Compound, Space group, Theory, Calculated minimum direct energy gap [eV]
tetragonal Ba₃Lu₂O₅S, No. 123, r2SCAN, 3.28